DFT results

| Formula | Symmetry | Case | Method | Tensile surface stress averaged over directions [N/m] |
|---|---|---|---|---|
| Mn3InC | Pm-3m | (110) surface, ending in half a plane of Mn over MnInC | r²SCAN | 1.1 |
| (100) rock-salt cadmium(II) oxide surface | - | top layer CdO, then CdO | r²SCAN | 3.1 |
| YWN3 | P21/m | (100) surface, ending in N over Y | r²SCAN | -0.3 |
| Ag3SbS4 | I-42m | (001) surface, ending in half a plane of Ag over 2 S | r²SCAN | 0.2 |
| (010) Cr2B3 surface | Cmcm | top layer Cr, then B | r²SCAN | 1.7 |
| TiV2C2 | Immm | (011) surface, ending in V over C | r²SCAN | 1.8 |
| BaPt3Au2 | P6/mmm | (0001) surface, ending in half a plane of BaAu2 over 3 Pt | r²SCAN | 2.8 |
| (001) Lu2BiO2 surface | I4/mmm | top layer a half-occupied layer of Bi, then Lu | r²SCAN | 0.2 |